DFT results

compound & symmetry & theory & result \\
\hline
EuIr$_2$Si$_2$ & I4/mmm & revPBE+D3 & cell volume (10 atoms) 164.1 Å³ \\
Ga$_2$SbN$_2$As & P3m1 & r²SCAN+D3(BJ) & volume of the conventional unit cell 102.0 Å³; number of atoms in the cell 6 \\
In$_2$AlGaTeSe$_3$ & Cm & LDA & cell volume V 415.5 Å³; number of formula units Z 2 \\
KScTi$_2$O$_6$ & Amm2 & PBE & conventional cell volume (Z = 2) 246.3 Å³ \\
YMoN$_3$ & P2$_1$/m & AM05 & volume of the conventional unit cell 151.1 Å³; number of atoms in the cell 10 \\
MgZn2Se2Te & P3m1 & BEEF-vdW & unit cell volume (Z = 1) 164.0 Å³; volume per atom 27.34 Å³ \\
L12 Ni3Ge & Pm-3m & r2SCAN & unit cell volume (Z = 1) 44.08 Å³ \\
vanadium monoxide & Pmmn & r2SCAN & conventional cell volume 38.96 Å³; number of atoms in the cell 4; volume per atom 9.740 Å³ \\
alpha-iron & - & MACE-MPA-0 (machine-learned potential) & unit-cell volume 23.80 Å³; number of atoms in the cell 2; volume per atom 11.90 Å³ \\
ScGa$_2$Al$_3$ & P$\bar{4}$m2 & SevenNet-0 (machine-learned potential) & unit cell volume (6 atoms) 110.4 Å³; volume per atom 18.40 Å³ \\
Pb$_2$YSbO$_6$ & C2/c & r²SCAN+rVV10 & conventional cell volume 571.2 Å³; number of atoms in the cell 40 \\
BaSrZrTiO$_6$ & F$\bar{4}$3m & LDA & cell volume 514.3 Å³; number of formula units Z 4 \\
Sn3Ge12C & P3m1 & BLYP & conventional cell volume (16 atoms) 430.9 Å³ \\
CrMoO$_3$ & R$\bar{3}$ & r²SCAN+U & unit cell volume (hexagonal axes) 324.0 Å³; number of formula units Z 6 \\
HfCoSn & P$\bar{6}$2c & PBE & cell volume (Z = 6) 313.0 Å³ \\
SnBi$_2$S$_2$Te$_2$ & R3m & rVV10 & volume of the unit cell (hexagonal axes, Z = 3) 647.7 Å³ \\
Hg6Al(BF4)As2Te2F4 & P3m1 & r²SCAN+rVV10 & unit cell volume (Z = 1) 430.4 Å³; volume per atom 21.52 Å³ \\
wolframite-type magnesium molybdate & - & PBE0 & conventional cell volume (Z = 2) 130.2 Å³; volume per atom 10.85 Å³ \\
NaLiCdTe$_2$ & P3m1 & r²SCAN+rVV10 & unit cell volume 140.3 Å³; number of formula units Z 1 \\
Sc$_2$AuIn & P4/mmm & BLYP & unit-cell volume (Z = 1) 88.13 Å³ \\
cadmium pyrovanadate & C2/m & PBEsol & volume of the unit cell 309.0 Å³; number of formula units Z 2; volume per atom 14.05 Å³ \\
MoReTe$_4$ & P$\bar{6}$m2 & rev-vdW-DF2 & cell volume V 152.9 Å³; number of formula units Z 1 \\
AuMg$_4$As$_3$ & P$\bar{6}$m2 & PET-OMAD-S (machine-learned potential) & unit cell volume 172.9 Å³; number of formula units Z 1; volume per atom 21.61 Å³ \\
ScRhSi2 & Pnma & r2SCAN & unit cell volume 241.6 Å³; number of formula units Z 4 \\